Simulation summary

Compound, Symmetry, Case, Theory, Result
Fr2LiAs, Cmcm, -, r2SCAN + spin-orbit coupling, valence spin splitting 0.00 meV; valence spin splitting coefficient α 0.00 eV Å; conduction spin splitting 0.00 meV; conduction spin splitting coefficient α 0.00 eV Å
tetragonal Ga2SiSe, I-42d, "interstitial H atom, in the growth that favours it most", r2SCAN with HSE06 band edges, formation energy with Fermi level in mid gap 1.63 eV
monoclinic AgAlSeS, Cc, "Mg substituting for Al, in the growth that favours it most", r2SCAN with HSE06 band edges, formation energy with Fermi level at valence band top (charge 0) 1.44 eV; formation energy with Fermi level at valence band top (charge -1) 1.63 eV
triclinic C10H16N6S, P-1, -, r2SCAN+rVV10, energy above hull 222 meV/atom; cohesive energy 4.46 eV/atom; density 1.45 g/cm³
rhombohedral MgGaGe, R-3m, -, DFT (r2SCAN), field gradient Vzz (Mg) -0.05 ×10²¹ V/m²; field gradient's asymmetry (Mg) 0.00; quadrupole coupling size (Mg) 0.236 MHz; highest NQR line (Mg) 0.071 MHz; field gradient Vzz (Ga) -2.48 ×10²¹ V/m²; field gradient's asymmetry (Ga) 0.00
triclinic AgPtSe2, P-1, -, r2SCAN+rVV10, formation energy -0.20 eV/atom
cubic Pd7Ni, Fm-3m, -, HISS, magnetic moment 0.48 μB/atom
rhombohedral Sr3CaRhO6, R-3c, -, DFT (r2SCAN), bulk over shear modulus 1.81; longitudinal sound speed 6.04 km/s; transverse sound speed 3.41 km/s; mean sound speed 3.79 km/s; Debye temperature 467 K; minimum lattice thermal conductivity 1.2 W/(m K)
rhombohedral RhF3, R-3c, "(10-10) surface, outermost layer RhF3, subsurface RhF3, from the bulk band edges", hybrid DFT (HSE06), surface electron affinity 4.58 eV
FeNiCu, P4/nmm, -, r2SCAN + spin-orbit coupling, "orbital moments (spins along c, Ni) 0.033 μB; orbital moments (spins along a, Ni) 0.040 μB"
monoclinic Sr2Ca2Ni3C5, C2/m, -, DFT (r2SCAN), colour CIELAB (L*) 65; colour CIELAB (a*) 0.00; colour CIELAB (b*) 4; colour CIELAB (C*) 4
tetragonal YAg2, I4/mmm, -, DFT (r2SCAN), wavelength (dip in reflectance) 700 nm; reflectance (dip in reflectance) 46 %